DFT results

Compound, Theory, Remark, Electronic dielectric constant, Static dielectric constant
amorphous Ge26Se61S13, r2SCAN+rVV10, a learned potential made the glass, 5.84, 7.93
amorphous 61.3In2O3–29ZnO–9.7HfO2 (mol%), r2SCAN+rVV10, a learned potential made the glass, 4.51, 16.5
amorphous Ge36S64, r2SCAN+rVV10, a learned potential made the glass, 5.10, 7.81
amorphous Si0.35Ba0.33Al0.32O1.025N0.324, r2SCAN+rVV10, a learned potential made the glass, 3.10, 10.8
amorphous Sn71W16Zn13 oxide, r2SCAN+rVV10, a learned potential made the glass, 4.25, 15.8
amorphous 30.7Al2O3–45.8HfO2–23.5SiO2 (mol%), r2SCAN+rVV10, a learned potential made the glass, 3.23, 11.8
amorphous 85HfO2-15ZrO2 (mol%), r2SCAN+rVV10, a learned potential made the glass, 4.53, 22.7
amorphous 60.6ZrO2–21.2Nb2O5–18.2TiO2 (mol%), r2SCAN+rVV10, a learned potential made the glass, 4.93, 24.8
amorphous Si0.75Ca0.25O0.683N0.711, r2SCAN+rVV10, a learned potential made the glass, 3.25, 8.83
amorphous 24.2In2O3-48.4SnO2-27.3ZnO (mol%), r2SCAN+rVV10, a learned potential made the glass, 4.37, 14.7
amorphous Hf56Ta34Ba10 oxide, r2SCAN+rVV10, a learned potential made the glass, 4.25, 19.4
amorphous 66.7SiO2–20K2O–8P2O5–5.3Na2O (mol%), r2SCAN+rVV10, a learned potential made the glass, 2.19, 6.32
amorphous 69.5SiO2–19.8Al2O3–10.8TiO2 (mol%), r2SCAN+rVV10, a learned potential made the glass, 2.46, 5.50
amorphous Si0.54Mg0.4B0.06O0.869N0.468, r2SCAN+rVV10, a learned potential made the glass, 3.03, 7.84
amorphous As30Ge29Se41, r2SCAN+rVV10, a learned potential made the glass, 10.1, 14.5
amorphous La0.29Hf0.26Al0.24Zr0.21O1.583N0.101, r2SCAN+rVV10, a learned potential made the glass, 4.16, 20.0
amorphous 57.1HfO2–24.2La2O3–18.6ZrO2 (mol%), r2SCAN+rVV10, a learned potential made the glass, 4.34, 23.7
amorphous 80.2ZrO2–7Al2O3–12.8SiO2 (mol%), r2SCAN+rVV10, a learned potential made the glass, 4.20, 19.3
amorphous 74ZnO–15HfO2–11SnO2 (mol%), r2SCAN+rVV10, a learned potential made the glass, 4.24, 15.4
amorphous 59SiO2–10.2Al2O3–10.2B2O3–20.5MgO (mol%), r2SCAN+rVV10, a learned potential made the glass, 2.37, 5.70
amorphous Hf57Al43 oxynitride with 50% N, r2SCAN+rVV10, a learned potential made the glass, 5.02, 19.1
amorphous 55.6ZrO2–33.3HfO2–11.1La2O3 (mol%), r2SCAN+rVV10, a learned potential made the glass, 4.49, 25.1
amorphous Ta59Y22La19 oxide, r2SCAN+rVV10, a learned potential made the glass, 4.16, 20.1
amorphous 59.5SiO2–13.1B2O3–21.4ZnO–6Al2O3 (mol%), r2SCAN+rVV10, a learned potential made the glass; the cells have voids, 2.37, 5.26